{"compound": "LaCu₄In", "space_group": "#65", "method": "r2SCAN", "conventional cell volume [Å³]": 208.8, "number of formula units Z": 2, "volume per atom [Å³]": 17.40}
{"compound": "ZrTa", "space_group": "P-3m1", "method": "EAM (force field)", "remark": "doubtful: it relaxed to a cell whose proportions differ from the given one's by over 8%", "cell volume [Å³]": 82.30, "number of formula units Z": 2}